Computed values

triclinic C9H5N [P-1] ((001) plane strained biaxially by +1.5%) was studied in HSE06+D3(BJ), where its theoretical Eg (direct) equals 3.956 eV. tetragonal In8MgCa2 [P4/mmm] was studied in r2SCAN, where its absolute value of the nuclear quadrupole coupling constant of magnesium equals 1.02 MHz and its highest-frequency Mg NQR line equals 0.305 MHz. Within r2SCAN with HSE06 band edges, the point defect Mg(Bi) in alpha-Bi2O3 [P21/c] (4e site (0.02, 0.18, 0.36)) (remark: further charges may be stable) is found to have a trap level Et − Ev (+/−) of 0.60 eV and a trap depth Ec − Et (+/−) of 2.77 eV. Sr4TeSe3 [R-3m] was studied in HSE06, where its theoretical Eg (direct) equals 3.167 eV. tetragonal In3AgZr4 [I4/mmm] was studied in r2SCAN, where its cell volume per atom equals 21.4 Å³ per atom. Within PBEsol+DMFT, cubic AgCo7 [Fm-3m] (cell parameters taken from Co7Cu) is found to have a largest screened d-shell local moment in the paramagnetic phase of 0.865 μ_B, a maximum equal-time d-shell moment of 1.634 μ_B and a quasiparticle mass renormalization of 2.536. The point defect Pt(Sn) in monoclinic SnPtCa2O6 [P21/c] (optimal growth conditions for forming the defect) was studied in r2SCAN with HSE06 band edges, where its defect formation energy E^f for a mid-gap Fermi level equals 0.24 eV. Nb2Cr2C3 [C2/m] was studied in r2SCAN + SOC, where its orbital moment of Nb with magnetisation in the [0.18 0 1] direction equals -0.004 μ_B. Sr on InAlP2(001) was studied in r2SCAN, where its interfacial energy equals -2.17 J/m². Within r2SCAN+D4, monoclinic AlAgSiTe2Se2 [C2] is found to have a one-third of the trace of the high-frequency dielectric tensor of 7.351 and a n_avg (long-wavelength limit, mean over directions) of 2.711. monoclinic Ru2Mo [C2/m] was studied in r2SCAN, where its modulus of rigidity (G) equals 147 GPa, its modulus of elasticity in tension equals 380 GPa, its Poisson ratio equals 0.29, its ρ equals 11.6 g cm⁻³, its bulk modulus equals 306 GPa and its universal anisotropy index (5G_V/GR + KV/KR − 6) equals 0.07. Within r2SCAN, orthorhombic Pd8TiSb2 [Immm] is found to have a DOS at EF of 0.30 per eV per atom. rhombohedral Np3AcK2O12 [R-3m] was studied in r2SCAN, where its magnetic moment per atom equals 0.11 μB/atom. MgVNi6 [P4/mmm] was studied in r2SCAN, where its shortest Ni–Ni distance equals 2.45 Å, its nearest-neighbour V–Ni distance equals 2.45 Å and its nearest-neighbour Mg–Ni distance equals 2.52 Å. Within MS2, orthorhombic Bi2I4O13 [P212121] is found to have a formation energy per atom of -0.64 eV per atom. Within r2SCAN, Sr2CaSi2 [Immm] is found to have a DOS at EF of 0.13 per eV per atom.